First-principles data

Formula; Symmetry; Theory; Remark; Result
tetragonal TiAlN2; No. 129; MACE-MPA-0 (machine-learned potential); -; "unit cell volume 73.10 Å³; number of atoms in the cell 8; volume per atom 9.138 Å³"
tetragonal AlNi; No. 123; EAM (force field); -; "unit cell volume 22.71 Å³; number of formula units Z 1"
orthorhombic AgCNSe; No. 58; MACE-MPA-0 (machine-learned potential); -; unit cell volume (Z = 4) 378.6 Å³
monoclinic TiNiCu2; No. 11; SevenNet-0 (machine-learned potential); doubtful: it relaxed to a cell whose proportions differ from the given one's by over 8%; "unit cell volume (8 atoms) 99.96 Å³; volume per atom 12.49 Å³"